First-principles data

RbNbO3 (Cmcm, #63) | r2SCAN | net moment 0.00 μB/atom
LiInTe2 (I222, #23) | r2SCAN+rVV10 | net moment 0.00 μB/atom
Y3Ni4In13 (Pm-3n, #223) | r2SCAN | net moment 0.00 μB/atom
HfZr2Se4S2 (P3m1, #156) | r2SCAN+rVV10 | net moment 0.00 μB/atom
Na2CdSn (P63/mmc, #194) | rev-vdW-DF2 | net moment 0.00 μB/atom
imiterite (Ag2HgS2) | PBE | net moment 0.00 μB/atom
Ag3AuBr4 (P-42m) | vdW-DF-cx | net moment 0.00 μB/atom
Sr2Cu(PO4)2 (C2/m, #12) | r2SCAN | net moment 0.00 μB/atom
LuFeCuGe2 (I-4m2, #119) | r2SCAN | net moment 0.00 μB/atom
Sr3FeO5 (Immm, #71) | r2SCAN+U (remark: the magnetic order is undecided) | net moment 0.44 μB/atom
Aurivillius-phase SrBi2Ta2O9 (Cmc21, #36) | r2SCAN | net moment 0.00 μB/atom
Na2SnO3 (C2/m, #12) | r2SCAN+rVV10 | net moment 0.00 μB/atom
ordered Zr0.5Ti0.5Si, slab cut parallel to the (100) plane, around 8 Å in thickness, indices relative to the ordered structure's axes, outermost Ti exchanged for V | r2SCAN | net moment 0.29 μB/atom
PaRhP (P-6m2) | r2SCAN | net moment 0.00 μB/atom
RaHgPo2 (I4/mcm) | r2SCAN+rVV10 | net moment 0.00 μB/atom
Cs6Rb3GdTe6 (P1, #1) | PBE | net moment 0.44 μB/atom
Ti3Be4B4 (I4/mmm, #139) | PBEsol | net moment 0.00 μB/atom
CoMnSbO6 (C2, #5) | r2SCAN+U | net moment 0.00 μB/atom
BaMo2N4 (P-62c, #190) | r2SCAN | net moment 0.00 μB/atom
Na2PtO3 (Fddd) | r2SCAN | net moment 0.00 μB/atom
Ba(OH)2·H2O (Pm, #6) | PBEsol | net moment 0.00 μB/atom
Cr2VF6 (P21/c) | r2SCAN | net moment 1.22 μB/atom
CsClF (I4/mmm, #139) | r2SCAN+rVV10 | net moment 0.00 μB/atom
NaFeSe2 (C2221, #20) | mBJ | net moment 0.00 μB/atom